Calculated properties

## Cr3Rh4 (#12)
DFT (r2SCAN) results
energy above the hull (EAH): 88 meV/atom
cohesive energy per atom: 4.67 eV atom⁻¹
total DOS at the Fermi energy: 0.87 per eV per atom
unenhanced Sommerfeld coefficient γ: 14.28 mJ/(mol K²)
density ρ: 9.87 g/cc

## BaNbRuAs2 (I-4m2)
DFT (r2SCAN) results
energy above the hull (EAH): 66 meV/atom
cohesive energy per atom: 4.92 eV atom⁻¹
total DOS at the Fermi energy: 0.51 per eV per atom
unenhanced Sommerfeld coefficient γ: 6.05 mJ/(mol K²)
density ρ: 7.09 g/cc

## Cs2KAm2Si4O14 (#65)
DFT (r2SCAN) results
energy above the hull (EAH): 2 meV/atom
cohesive energy per atom: 5.66 eV atom⁻¹
total DOS at the Fermi energy: 0.03 per eV per atom
unenhanced Sommerfeld coefficient γ: 1.8 mJ/(mol K²)
density ρ: 5.06 g/cc
formation energy with SOC: -2.865 eV atom⁻¹

## CaPt4Ge2 (#136)
DFT (r2SCAN) results
energy above the hull (EAH): 12 meV/atom
cohesive energy per atom: 5.38 eV atom⁻¹
total DOS at the Fermi energy: 0.43 per eV per atom
unenhanced Sommerfeld coefficient γ: 7.07 mJ/(mol K²)
density ρ: 13.28 g/cc
formation energy with SOC: -0.701 eV atom⁻¹

## SrCu2GeP (#107)
DFT (r2SCAN) results
energy above the hull (EAH): 35 meV/atom
cohesive energy per atom: 3.91 eV atom⁻¹
total DOS at the Fermi energy: 0.23 per eV per atom
unenhanced Sommerfeld coefficient γ: 2.75 mJ/(mol K²)
density ρ: 6.06 g/cc

## CaCuZn (C2/m)
DFT (r2SCAN) results
energy above the hull (EAH): 18 meV/atom
cohesive energy per atom: 2.69 eV atom⁻¹
total DOS at the Fermi energy: 0.54 per eV per atom
unenhanced Sommerfeld coefficient γ: 3.78 mJ/(mol K²)
density ρ: 4.82 g/cc

## CaY2Mg (#123)
DFT (r2SCAN) results
energy above the hull (EAH): 75 meV/atom
cohesive energy per atom: 2.99 eV atom⁻¹
total DOS at the Fermi energy: 0.83 per eV per atom
unenhanced Sommerfeld coefficient γ: 7.80 mJ/(mol K²)
density ρ: 3.07 g/cc

## Y4HfN5 (#79)
DFT (r2SCAN) results
energy above the hull (EAH): 12 meV/atom
cohesive energy per atom: 6.65 eV atom⁻¹
total DOS at the Fermi energy: 0.14 per eV per atom
unenhanced Sommerfeld coefficient γ: 3.3 mJ/(mol K²)
density ρ: 7.22 g/cc
formation energy with SOC: -1.966 eV atom⁻¹

## MnFe2Sn3 (#65)
DFT (r2SCAN) results
energy above the hull (EAH): 40 meV/atom
cohesive energy per atom: 3.70 eV atom⁻¹
total DOS at the Fermi energy: 0.62 per eV per atom
unenhanced Sommerfeld coefficient γ: 8.76 mJ/(mol K²)
density ρ: 7.74 g/cc
formation energy with SOC: 0.024 eV atom⁻¹

## La3CoRu (#11)
DFT (r2SCAN) results
energy above the hull (EAH): 82 meV/atom
cohesive energy per atom: 4.70 eV atom⁻¹
total DOS at the Fermi energy: 0.65 per eV per atom
unenhanced Sommerfeld coefficient γ: 7.65 mJ/(mol K²)
density ρ: 7.53 g/cc

## ZrPtGa (P-62c)
DFT (r2SCAN) results
energy above the hull (EAH): 0.0 meV/atom
cohesive energy per atom: 5.82 eV atom⁻¹
total DOS at the Fermi energy: 0.36 per eV per atom
unenhanced Sommerfeld coefficient γ: 2.55 mJ/(mol K²)
density ρ: 11.23 g/cc
formation energy with SOC: -1.079 eV atom⁻¹

## Ca2Rh5AlP2 (#127)
DFT (r2SCAN) results
energy above the hull (EAH): 75 meV/atom
cohesive energy per atom: 5.07 eV atom⁻¹
total DOS at the Fermi energy: 0.25 per eV per atom
unenhanced Sommerfeld coefficient γ: 6.0 mJ/(mol K²)
density ρ: 7.26 g/cc

## ZrTi2Ag (#123)
DFT (r2SCAN) results
energy above the hull (EAH): 117 meV/atom
cohesive energy per atom: 4.43 eV atom⁻¹
total DOS at the Fermi energy: 0.73 per eV per atom
unenhanced Sommerfeld coefficient γ: 6.92 mJ/(mol K²)
density ρ: 6.51 g/cc

## BaAlSi (#187)
DFT (r2SCAN) results
energy above the hull (EAH): 0.0 meV/atom
cohesive energy per atom: 3.90 eV atom⁻¹
total DOS at the Fermi energy: 0.46 per eV per atom
unenhanced Sommerfeld coefficient γ: 3.27 mJ/(mol K²)
density ρ: 3.82 g/cc

## Zr4NiBi2 (#140)
DFT (r2SCAN) results
energy above the hull (EAH): 57 meV/atom
cohesive energy per atom: 5.00 eV atom⁻¹
total DOS at the Fermi energy: 0.84 per eV per atom
unenhanced Sommerfeld coefficient γ: 13.86 mJ/(mol K²)
density ρ: 8.64 g/cc
formation energy with SOC: -0.410 eV atom⁻¹

## MoNiB (#11)
DFT (r2SCAN) results
energy above the hull (EAH): 54 meV/atom
cohesive energy per atom: 5.86 eV atom⁻¹
total DOS at the Fermi energy: 0.61 per eV per atom
unenhanced Sommerfeld coefficient γ: 4.35 mJ/(mol K²)
density ρ: 8.95 g/cc